When BaWC2 [#129] is calculated with r2SCAN+rVV10, the net moment per formula unit is 0.00 μB.

When PtZr4C2Cl3 [#166] is calculated with r2SCAN meta-GGA, the total moment μ_tot is 0.00 μB per formula unit.

We ran r2SCAN+U on BiCoO4 [#13] and found that its net magnetic moment is 0.00 μB/formula unit.

When BaVF6 [#148] is calculated with LDA+U (remark: another spin order may be lower), the magnetic moment is 1.00 μB/formula unit.